r2SCAN+rVV10, harmonic, at constant volume run on monoclinic SrAs₃ (C2/m, monoclinic) finished: harmonic phonon specific heat Cph at 298 K using the r2SCAN functional = 95.2 J/(mol K)
r2SCAN, harmonic, at constant volume run on tetragonal KNaHgTe₂ (I4̄m2, tetragonal), element: K finished: harmonic phonon specific heat Cph at 298 K using the r2SCAN functional = 122.0 J/(mol K)